Computed values

Crystal; Symmetry; Theory; E above hull [meV atom⁻¹]; Atomization energy per atom [eV/atom]; DOS at EF [per eV per atom]; Band-structure Sommerfeld coefficient γ_band [mJ/(mol K²)]; Crystal density [g/cm³]
Zr8In; I4/mmm; DFT-r2SCAN; 37; 5.42; 0.96; 20.34; 6.78